Computed values

Formula & Symmetry & Method & Result \\
\hline
Co2Pd2Si & Cmmm & DFT-PBEsol & unit cell volume (Z = 2) 132.0 Å³ \\
Mo4Pt4Ru4Ta3W & Immm & DFT-r2SCAN & cell volume 487.1 Å³; number of formula units Z 2 \\
Au7Ca3Sn4 & Imm2 & DFT-r2SCAN & unit cell volume (Z = 2) 629.2 Å³; volume per atom 22.47 Å³ \\
Co2Zr2TiGe4 & Cm & DFT-PBEsol & unit cell volume (18 atoms) 277.2 Å³; volume per atom 15.40 Å³ \\
PdAg3Zn4 & P4/mmm & DFT-PBEsol & conventional cell volume 118.5 Å³; number of atoms in the cell 8; volume per atom 14.81 Å³ \\
CoH6NaPb & F-43m & MACE-MPA-0 (machine-learned potential) & cell volume V 382.8 Å³; number of formula units Z 4 \\
Ag3Ni3Sn2 & Pmm2 & PET-OMat-S (machine-learned potential) & conventional cell volume (8 atoms) 128.1 Å³ \\
Cu4Si & Cmmm & DFT-r2SCAN & cell volume (10 atoms) 128.3 Å³ \\
NbSi4Ti2Zr & Cmmm & DFT-PBEsol & conventional cell volume (Z = 2) 246.3 Å³; volume per atom 15.39 Å³ \\
Th7Rh3 & P63mc & SCAN & cell volume 532.4 Å³; number of atoms in the cell 20 \\
chalcopyrite AgGaS2 & I-42d & DFT-PBEsol & conventional cell volume (Z = 4) 339.6 Å³ \\
Si2Ti3 & P4/mbm & DFT-r2SCAN & cell volume 151.3 Å³; number of formula units Z 2 \\
SrYRu2Si2 & P4mm & DFT-r2SCAN & cell volume V 128.9 Å³; number of formula units Z 1 \\
α-Fe & - & PET-OMat-S (machine-learned potential) & unit cell volume (2 atoms) 22.77 Å³ \\
(H3O)K2UO2(C2O4)2(HSeO3)·H2O & P-1 & r2SCAN+U & unit cell volume (58 atoms) 757.5 Å³ \\
AsGa4N3 & P3m1 & PET-MAD-S 1.6 (machine-learned potential) & volume of the unit cell 109.5 Å³; number of atoms in the cell 8 \\
Ba3NbO6 & P1 & DFT-r2SCAN & cell volume V (Z = 1) 175.0 Å³ \\
GeNbSi3Ti & C2 & SevenNet-l3i5 (machine-learned potential) & unit cell volume (Z = 2) 178.6 Å³ \\
LaGaSe2 & P21 & DFT-PBEsol & unit cell volume 191.7 Å³; number of atoms in the cell 8 \\
O8SiTiZr2 & Pm & mBEEF & unit cell volume (Z = 1) 144.9 Å³ \\
K2PtCl6-type Cl6Rb2Zr & - & DFT-r2SCAN & unit cell volume (Z = 4) 1066 Å³ \\
AlCuRu2 & P4/mmm & MACE-MPA-0 (machine-learned potential) & cell volume V (4 atoms) 52.94 Å³; volume per atom 13.24 Å³ \\
Au3Mg2 & P-3m1 & SevenNet-0 (machine-learned potential) & conventional cell volume 102.5 Å³; number of formula units Z 1; volume per atom 20.49 Å³ \\
CdPb4S2Te3 & Cm & DFT-HSE06 & cell volume V 613.2 Å³; number of atoms in the cell 20 \\
F6LiP & Fm-3m & PET-MAD-S 1.6 (machine-learned potential) & volume of the conventional unit cell 382.7 Å³; number of formula units Z 4 \\
Fe3O5 & C2/c & DFT-r2SCAN & volume of the unit cell (32 atoms) 322.2 Å³ \\
InO2Sc & R-3m & optB86b-vdW & unit cell volume (hexagonal axes, Z = 3) 185.2 Å³ \\
F5HgRb2 & P4/mmm & DFT-HSE06 & cell volume 174.1 Å³; number of atoms in the cell 8 \\
Cl3CsSc & P6_3/mmc & r2SCAN+rVV10 & volume of the unit cell (Z = 2) 277.5 Å³; volume per atom 27.75 Å³ \\
Cs2F4RbTl & P2/m & HSE12s & cell volume V 198.8 Å³; number of atoms in the cell 8 \\
EuH2 & Pnma & MACE-MPA-0 (machine-learned potential) & unit cell volume 161.6 Å³; number of formula units Z 4 \\
Sc2Se3 & R-3m & PBE+D3(BJ) & unit cell volume (hexagonal axes) 349.2 Å³; number of atoms in the cell 15 \\